Calculated properties

Formula, Space group, Functional, Remark, Result
SmTl, Pm-3m, r2SCAN, -, unit-cell volume (Z = 1) 56.64 Å³
LaCuIn3, Fmm2, r2SCAN, -, unit-cell volume 478.8 Å³; number of formula units Z 4
In3GaSb4, P-43m, PBEsol, -, unit-cell volume 264.5 Å³; number of formula units Z 1
PbSi4O9, C2, MACE-MPA-0 (machine-learned potential), -, unit-cell volume 321.1 Å³; number of formula units Z 2
CaY2Cu2Au, I4mm, PBEsol, -, unit-cell volume 512.6 Å³; number of formula units Z 4
HfSnS2Se2, Cm, HSE06+D3(BJ), -, unit-cell volume 277.9 Å³; number of formula units Z 2
ordered Sn0.5Si0.5S2, F-43m, MACE-MPA-0 (machine-learned potential), -, unit-cell volume 1231 Å³; number of atoms in the cell 24
magnesium scandium selenide, P-42m, PBEsol, -, unit-cell volume (7 atoms) 198.1 Å³
GaAl6NP6, Cm, r2SCAN, -, unit-cell volume 522.0 Å³; number of atoms in the cell 28; volume per atom 18.64 Å³
CaMgAu4In2, C2/m, PET-OMat-S (machine-learned potential), doubtful, unit-cell volume (Z = 2) 332.7 Å³
C5H5Ag2Cl2NS, P21/c, r2SCAN+rVV10, -, unit-cell volume 818.6 Å³; number of atoms in the cell 64; volume per atom 12.79 Å³
Pd2Pt2Ni4Si3Ge, Pm, MACE-MPA-0 (machine-learned potential), -, unit-cell volume (12 atoms) 157.4 Å³
Au3Te6Br2Cl, P1, r2SCAN+D3(BJ), -, unit-cell volume (12 atoms) 352.1 Å³; volume per atom 29.34 Å³
CsKAg2Te2, P-3m1, SevenNet-0+D3(BJ) (machine-learned potential), -, unit-cell volume 199.9 Å³; number of formula units Z 1
TiRhP, F-43m, PET-OMat-S (machine-learned potential), -, unit-cell volume (12 atoms) 190.6 Å³
Sr2Ga2Al, Immm, r2SCAN, -, unit-cell volume (10 atoms) 279.1 Å³